First-principles data

## Ac2Te3S2 (Cmcm)
r2SCAN results
calculated E_g: 0.0 eV

## rhombohedral KNa2VBr6 (potassium sodium vanadium bromide) (R3, #146)
HSE06 results
calculated lowest direct bandgap: 2.86 eV